Reported measurements

LaOs4As12 (Im-3, filled skutterudite) | measured | Sommerfeld coefficient 49 mJ/(mol K²)
Cu | measured | Sommerfeld coefficient 0.71 mJ/(mol K²)
U (α) | measured | Sommerfeld coefficient 9 mJ/(mol K²)
CeAl2 (linear term below 1 K) | measured | Sommerfeld coefficient 200.1 mJ/(mol K²)
Cr | measured | Sommerfeld coefficient 1.56 mJ/(mol K²)
Mo0.61C0.39 (η, hexagonal, nominal composition) | measured | Sommerfeld coefficient 2.31 mJ/(mol K²)
YbAlB4 (β) | measured | Sommerfeld coefficient 300 mJ/(mol K²)
YbCu4.5 (polycrystal, zero field, extrapolated to 0 K, hyperfine term subtracted) | measured | Sommerfeld coefficient 632 mJ/(mol K²)